Simulation summary

r²SCAN+SOC run on Sc-Au-In compound Sc4Au3In in #166, at 1.5 GPa finished: N(E) within ~0.2 eV of E_F = 0.651 states/eV per atom
r²SCAN+rVV10 with HSE06 band edges run on magnesium cadmium telluride (MgCd7Te8) in #216, Te_i center finished: emission bandwidth at 300 K for electron capture by a center of charge +1 = 0.23 eV